{"compound": "FeNb₂O₉Pb₃", "space_group": "P3̄m1", "method": "DFT-LDA", "net moment per formula unit [μB]": 0.00}
{"compound": "NaMn4O8", "space_group": "I4/m", "method": "DFT (r2SCAN)", "remark": "the magnetic order is undecided", "net moment per formula unit [μB]": 1.00}
{"compound": "CaRu2Si2", "space_group": "I4/mmm", "method": "DFT (r2SCAN)", "net moment per formula unit [μB]": 0.00}
{"compound": "ThRu2", "space_group": "Fd-3m", "method": "DFT (PBE)", "net moment per formula unit [μB]": 0.00}